At the r2SCAN+U+rVV10 level, Fr₂MnF₅ (space group Cmc2₁) shows a computed smallest direct band-gap energy E_g,dir of 2.00 eV. At the anisotropic Eliashberg theory in PBEsol level, Li₄Sr₃Ge₂Sb₂ (space group Immm) shows an anisotropic Eliashberg T_c of 0.0 K.